First-principles data

r2SCAN meta-GGA predicts that α-lithium nitride has a volume of the conventional unit cell of 44.08 Å³ and a number of atoms in the cell of 4.
PET-OMAD-S (machine-learned potential) gives anatase-type zirconia a unit cell volume of 169.9 Å³ and a number of atoms in the cell of 12.
r2SCAN+rVV10 gives CaY2Se4 in Imma, #74 a cell volume V of 780.7 Å³, a number of formula units Z of 4 and a volume per atom of 27.88 Å³.
r2SCAN+rVV10 predicts that C12H8CdI2N2 in C2/c, #15 has a cell volume V (100 atoms) of 1332 Å³.
r2SCAN+rVV10 gives BaMg2P2 in I4/mmm a unit cell volume of 237.6 Å³, a number of formula units Z of 2 and a volume per atom of 23.76 Å³.
DFT (PBEsol) predicts that LaAlH6 in R-3m, #166 has a unit cell volume (hexagonal axes, 24 atoms) of 224.0 Å³.
r2SCAN+rVV10 predicts that Pb2OBrCl in Cmme, #67 has a cell volume (Z = 4) of 510.4 Å³ and a volume per atom of 25.52 Å³.
DFT (PBEsol) predicts that MnPdNi2 in P4/mmm has a unit cell volume (4 atoms) of 48.02 Å³ and a volume per atom of 12.00 Å³.
GFN1-xTB (tight binding) predicts that Zr3Se2 in Fmmm, #69 (remark: doubtful: it relaxed to a cell whose proportions differ from the given one's by over 8%) has a cell volume V (Z = 4) of 483.0 Å³.
r2SCAN meta-GGA predicts that Cs2HfO3 in Cmcm, #63 has a volume of the unit cell of 516.6 Å³ and a number of formula units Z of 4.
r2SCAN+rVV10 predicts that HfZrSnSe6 in R3, #146 has a cell volume V (hexagonal axes) of 703.1 Å³, a number of atoms in the cell of 27 and a volume per atom of 26.04 Å³.
DFT (PBEsol) predicts that RuPtNi2Ge2 in P4mm, #99 has a volume of the unit cell (Z = 1) of 78.58 Å³.
r2SCAN meta-GGA predicts that cubic cadmium selenide in F-43m, #216 has a unit cell volume of 230.8 Å³ and a number of formula units Z of 4.
revPBE predicts that NaLaHf2O6 in Cmmm, #65 has a conventional cell volume of 278.5 Å³, a number of atoms in the cell of 20 and a volume per atom of 13.92 Å³.
HSE12s gives TlGeSbBr6 in P312, #149 a unit cell volume of 333.7 Å³ and a number of formula units Z of 1.
r2SCAN meta-GGA gives ReO3-type CaHfF6 a volume of the conventional unit cell of 615.0 Å³ and a number of formula units Z of 4.
DFT (PBE) gives Ga3Al3As5Sb in P3m1, #156 a cell volume V of 296.8 Å³, a number of atoms in the cell of 12 and a volume per atom of 24.74 Å³.
PBE+D3(BJ) gives CdI2-type hafnium diselenide a unit cell volume (3 atoms) of 72.61 Å³.
MACE-MPA-0 (machine-learned potential) predicts that Pd3Au3Sb2 in R-3m, #166 has a cell volume (hexagonal axes, 24 atoms) of 449.3 Å³.
HSE06 hybrid DFT predicts that Ni3P2 in P-4m2, #115 has a cell volume (Z = 1) of 59.29 Å³ and a volume per atom of 11.86 Å³.
r2SCAN meta-GGA gives TaCo2Cu in Immm a volume of the unit cell (Z = 2) of 97.08 Å³.
r2SCAN meta-GGA predicts that Rb2InBiI6 in R3, #146 has a cell volume V (hexagonal axes, Z = 3) of 1462 Å³ and a volume per atom of 48.75 Å³.
r2SCAN meta-GGA gives GdVO4 in I41/a a volume of the conventional unit cell of 292.3 Å³ and a number of atoms in the cell of 24.
HSE06 hybrid DFT predicts that Ba2GeTe5 in Cm has a volume of the unit cell of 617.3 Å³ and a number of formula units Z of 2.
MACE-MPA-0 (machine-learned potential) predicts that BaHg2 in Imma has a conventional cell volume of 400.1 Å³ and a number of formula units Z of 4.
r2SCAN meta-GGA gives hafnium carbodiimide in P42/mnm, #136 a unit cell volume (14 atoms) of 238.6 Å³.
MACE-MPA-0 (machine-learned potential) predicts that SnSiO4 in C2 has a unit cell volume (24 atoms) of 445.4 Å³ and a volume per atom of 18.56 Å³.
DFT (PBE) predicts that ErCr4Al8 in I4/mmm, #139 has a unit cell volume of 400.7 Å³ and a number of atoms in the cell of 26.
PET-OMat-S (machine-learned potential) predicts that Ti4CrMoPt2 in P4/mmm, #123 has a unit-cell volume of 122.4 Å³, a number of atoms in the cell of 8 and a volume per atom of 15.30 Å³.
DFT (PBEsol) gives CoPtAgAl in F-43m, #216 a unit cell volume of 223.0 Å³ and a number of formula units Z of 4.
DFT (PBEsol) predicts that Fe2Sb2O7 in C2/m (remark: not the ground state) has a conventional cell volume (Z = 2) of 302.6 Å³ and a volume per atom of 13.76 Å³.
DFT (PBEsol) gives ScBi2GaO6 in R-3, #148 a unit cell volume (hexagonal axes) of 380.0 Å³ and a number of atoms in the cell of 30.